Computed values

Formula & Symmetry & Method & First moment of the normalized potassium partial phonon density of states [cm⁻¹] & First moment of the normalized arsenic partial phonon density of states [cm⁻¹] & First moment of the normalized oxygen partial phonon density of states [cm⁻¹] \\
\hline
KAsO3 & P212121 & r²SCAN & 113 & 309 & 436 \\